Computed values

Within HSE06, SnAg2MnTe4 in No. 121 is found to have a cell volume V of 534.3 Å³, a number of atoms in the cell of 16 and a volume per atom of 33.39 Å³.
L12 Pt3V was studied in SevenNet-0 (machine-learned potential), where its volume of the conventional unit cell equals 60.40 Å³ and its number of formula units Z equals 1.
Li2RbPSe2S2 in Fmm2 was studied in vdW-DF-C09, where its unit cell volume equals 750.2 Å³, its number of atoms in the cell equals 32 and its volume per atom equals 23.44 Å³.
Within r2SCAN, AlCuTi2 in No. 65 is found to have a unit cell volume (8 atoms) of 120.6 Å³.
Ga2CrTi3C2 in No. 156 was studied in r2SCAN, where its cell volume V equals 104.4 Å³ and its number of atoms in the cell equals 8.
Ag3AsO4 in No. 161 was studied in MACE-MPA-0 (machine-learned potential), where its cell volume (hexagonal axes, Z = 6) equals 743.6 Å³.
HfMgO3 in No. 148 was studied in HSE06, where its unit-cell volume (hexagonal axes, Z = 6) equals 344.7 Å³.
HgAu2GeS4 in No. 121 was studied in HSE06, where its cell volume (16 atoms) equals 364.2 Å³.
Within r2SCAN, CSi7 in No. 146 is found to have a cell volume (hexagonal axes) of 380.7 Å³, a number of atoms in the cell of 24 and a volume per atom of 15.86 Å³.
δ′-NbN in No. 194 was studied in PBEsol, where its conventional cell volume equals 41.75 Å³ and its number of atoms in the cell equals 4.
Tc4N3 in No. 139 was studied in r2SCAN, where its volume of the unit cell (Z = 2) equals 149.0 Å³.
Within PBEsol, GaPbSiH in No. 156 is found to have a unit-cell volume of 71.14 Å³ and a number of atoms in the cell of 4.
Mg3BeO4 in No. 121 was studied in LDA, where its conventional cell volume equals 162.6 Å³ and its number of formula units Z equals 2.
Within r2SCAN, Ga2Mg in No. 191 is found to have a cell volume of 54.27 Å³ and a number of formula units Z of 1.
Within HSE06, C15 Rh2Y is found to have a unit cell volume (Z = 8) of 416.9 Å³ and a volume per atom of 17.37 Å³.
BeLiP in No. 129 was studied in r²SCAN+rVV10, where its volume of the conventional unit cell (6 atoms) equals 77.88 Å³ and its volume per atom equals 12.98 Å³.